First-principles data

formula	space group	system	theory	result
lithium tantalum molybdenum oxide LiTaMoO6	P21/c	gap: G0W0, wavelength: 285, thickness: 500	DFT (r2SCAN)	calculated Kane parameter Ep for the transition across the lowest direct bandgap 0.32 eV
zircon-type ScAsO4	I41/amd	-	DFT (r2SCAN)	calculated Kane parameter Ep for the transition across the lowest direct bandgap 0.00 eV
Na2Te3	Immm	-	r2SCAN+rVV10	calculated Kane parameter Ep for the transition across the lowest direct bandgap 0.01 eV
barium manganese iron oxide Ba2MnFeO6	Amm2	gap: HSE06, wavelength: 589, thickness: 500	r2SCAN+U	calculated Kane parameter Ep for the transition across the lowest direct bandgap 0.00 eV
rhombohedral perovskite RbGeI3	-	-	r2SCAN+rVV10	calculated Kane parameter Ep for the transition across the lowest direct bandgap 3.50 eV; calculated absorption onset relative to the band gap 0.17 eV
cesium nickel phosphide Cs2NiP2	Cmcm	-	DFT (r2SCAN)	calculated Kane parameter Ep for the transition across the lowest direct bandgap 0.00 eV; calculated absorption onset relative to the band gap 0.43 eV
barium cadmium sulfide BaCdS2	Pnma	gap: G0W0, wavelength: 589, thickness: 500	r2SCAN+rVV10	calculated Kane parameter Ep for the transition across the lowest direct bandgap 0.00 eV
barium calcium molybdenum oxide Ba3CaMoO7	P21/m	gap: G0W0, wavelength: 589, thickness: 500	DFT (r2SCAN)	calculated Kane parameter Ep for the transition across the lowest direct bandgap 0.02 eV
rubidium cadmium arsenide RbCdAs	P63/mmc	-	r2SCAN+rVV10	calculated Kane parameter Ep for the transition across the lowest direct bandgap 8.78 eV; calculated absorption onset relative to the band gap 0.06 eV
Ba3NbAs3Se	Pnma	-	r2SCAN+rVV10	calculated Kane parameter Ep for the transition across the lowest direct bandgap 0.00 eV
RhSeBr	P63mc	-	DFT (r2SCAN)	calculated Kane parameter Ep for the transition across the lowest direct bandgap 0.50 eV
Ge5H2I2	P-3m1	-	r2SCAN+D4	calculated Kane parameter Ep for the transition across the lowest direct bandgap 0.00 eV; calculated absorption onset relative to the band gap 0.41 eV
K3NbSe4	Pnma	-	r2SCAN+rVV10	calculated Kane parameter Ep for the transition across the lowest direct bandgap 0.00 eV
RbZnSb	P63/mmc	-	r2SCAN+rVV10	calculated Kane parameter Ep for the transition across the lowest direct bandgap 10.38 eV
rubidium sodium zinc phosphide Rb2Na2ZnP2	R-3m	gap: HSE06, wavelength: 589, thickness: 500	DFT (r2SCAN)	calculated Kane parameter Ep for the transition across the lowest direct bandgap 0.00 eV
InGaSe2	R3m	-	DFT (r2SCAN)	calculated Kane parameter Ep for the transition across the lowest direct bandgap 2.19 eV
beta-GeS2	P21/c	-	r2SCAN+rVV10	calculated Kane parameter Ep for the transition across the lowest direct bandgap 0.08 eV
sodium magnesium aluminum phosphide NaMg4AlP4	C2/m	-	DFT (r2SCAN)	calculated Kane parameter Ep for the transition across the lowest direct bandgap 0.00 eV
CuPSe4	C2/c	gap: HSE06, wavelength: 589, thickness: 500	DFT (r2SCAN)	calculated Kane parameter Ep for the transition across the lowest direct bandgap 0.01 eV
indium sulfide In6S7	P21/m	-	DFT (r2SCAN)	calculated Kane parameter Ep for the transition across the lowest direct bandgap 0.00 eV; calculated absorption onset relative to the band gap 0.60 eV
Ba3NbSb2NTe	Pnma	gap: HSE06, wavelength: 589, thickness: 100	DFT (r2SCAN)	calculated Kane parameter Ep for the transition across the lowest direct bandgap 0.50 eV
titanium tin oxide TiSnO4	P2/c	gap: HSE06, wavelength: 589, thickness: 500	DFT (r2SCAN)	calculated Kane parameter Ep for the transition across the lowest direct bandgap 0.02 eV
BaInSnH	P3m1	-	DFT (r2SCAN)	calculated Kane parameter Ep for the transition across the lowest direct bandgap 12.56 eV
cubic Na3SbS4	-	-	DFT (r2SCAN)	calculated Kane parameter Ep for the transition across the lowest direct bandgap 0.00 eV
tetragonal NbO(PO4)	-	-	r2SCAN+rVV10	calculated Kane parameter Ep for the transition across the lowest direct bandgap 0.07 eV
lutetium aluminum oxide LuAlO3	R3c	-	DFT (r2SCAN)	calculated Kane parameter Ep for the transition across the lowest direct bandgap 3.15 eV
calcium hydride CaH2	Fm-3m	gap: HSE06, wavelength: 589, thickness: 500	r2SCAN+rVV10	calculated Kane parameter Ep for the transition across the lowest direct bandgap 13.58 eV
SnSbBr	P3m1	-	r2SCAN+rVV10	calculated Kane parameter Ep for the transition across the lowest direct bandgap 1.90 eV; calculated absorption onset relative to the band gap 0.20 eV
As3Se4I	R3m	gap: HSE06, wavelength: 589, thickness: 100	PBE+D3	calculated Kane parameter Ep for the transition across the lowest direct bandgap 0.32 eV
potassium copper gallium phosphide K2CuGaP2	Ibam	-	r2SCAN+rVV10	calculated Kane parameter Ep for the transition across the lowest direct bandgap 0.00 eV
silver bismuth titanium oxide AgBiTi2O6	Cm	gap: HSE06, wavelength: 1550, thickness: 500	DFT (r2SCAN)	calculated Kane parameter Ep for the transition across the lowest direct bandgap 0.00 eV
potassium palladium carbide K2PdC2	Immm	gap: HSE06, wavelength: 589, thickness: 500	DFT (r2SCAN)	calculated Kane parameter Ep for the transition across the lowest direct bandgap 2.05 eV